## Ba2SrCa3Mg6 in C2/m, No. 12
GGA-PBEsol results
mean Ba–neighbor distance (14 nearest neighbors): 3.770 angstrom
mean Sr–neighbor distance (14 nearest neighbors): 3.755 angstrom